Calculations on K2MoCl6 [Fm-3m] with PBEsol yield a unit cell volume (Z = 4) of 920.7 Å³. With r2SCAN+D3(BJ), we obtain for ZrTi4Se10 [P-3m1] a unit cell volume of 337.7 Å³ and a number of formula units Z of 1. Calculations on CuAg [P4/nmm] with rev-vdW-DF2 yield a unit cell volume (4 atoms) of 57.95 Å³. With SCAN+rVV10, we obtain for SrMgBeN2 [I4mm] a unit cell volume of 145.0 Å³ and a number of formula units Z of 2.